LaMgNi<sub>8</sub>B<sub>2</sub> (space group P6/mmm) | DFT (r2SCAN) | E_above_hull 0.0 meV per atom | E<sub>coh</sub> per atom 4.94 eV/atom | Fermi-level density of states 0.27 per eV per atom | Sommerfeld parameter γ from the bare DOS at E<sub>F</sub> 7.6 mJ/(mol K²) | crystallographic density D<sub>x</sub> 7.50 g/cc
V<sub>3</sub>Ni<sub>20</sub>B<sub>6</sub> (space group Fm-3m) | DFT (r2SCAN) | E_above_hull 0.0 meV per atom | E<sub>coh</sub> per atom 5.28 eV/atom | Fermi-level density of states 0.72 per eV per atom | Sommerfeld parameter γ from the bare DOS at E<sub>F</sub> 49.3 mJ/(mol K²) | crystallographic density D<sub>x</sub> 8.31 g/cc
Ba2Hf2(O2)F10 (space group C2/m) | a learned potential, harmonic, at constant volume, on a structure that the potential relaxed and DFT didn't | harmonic phonon heat capacity at 298 K calculated with a machine-learned potential 336 J/(mol K)
ScMgIr (space group I4mm) | DFT (r2SCAN) | E_above_hull 116 meV per atom | E<sub>coh</sub> per atom 4.92 eV/atom | Fermi-level density of states 0.07 per eV per atom | Sommerfeld parameter γ from the bare DOS at E<sub>F</sub> 0.48 mJ/(mol K²) | crystallographic density D<sub>x</sub> 7.85 g/cc | SOC-corrected formation energy -0.615 eV/atom
C<sub>4</sub>H<sub>6</sub>FN<sub>3</sub>Zn (space group I-42d) | r2SCAN+rVV10 | entropy of lattice vibrations at 50 K 16 J/(mol K) | entropy of lattice vibrations at 100 K 51 J/(mol K) | entropy of lattice vibrations at 200 K 117 J/(mol K) | entropy of lattice vibrations at 298 K 174 J/(mol K) | entropy of lattice vibrations at 600 K 312 J/(mol K) | entropy of lattice vibrations at 1000 K 450 J/(mol K)
YMg<sub>2</sub>CuAu<sub>4</sub> (space group R-3m) | DFT (r2SCAN) | E_above_hull 96 meV per atom | E<sub>coh</sub> per atom 3.70 eV/atom | Fermi-level density of states 0.36 per eV per atom | Sommerfeld parameter γ from the bare DOS at E<sub>F</sub> 6.88 mJ/(mol K²) | crystallographic density D<sub>x</sub> 11.06 g/cc | SOC-corrected formation energy -0.567 eV/atom
Y<sub>2</sub>Ni<sub>2</sub>Zn (space group C2/c) | DFT (r2SCAN) | E_above_hull 8 meV per atom | E<sub>coh</sub> per atom 4.22 eV/atom | Fermi-level density of states 0.61 per eV per atom | Sommerfeld parameter γ from the bare DOS at E<sub>F</sub> 7.15 mJ/(mol K²) | crystallographic density D<sub>x</sub> 6.52 g/cc
ZrIrNiSi2 (space group I-4m2) | PBEsol+DMFT | linear specific heat coefficient γ 5.585 mJ/(mol K²)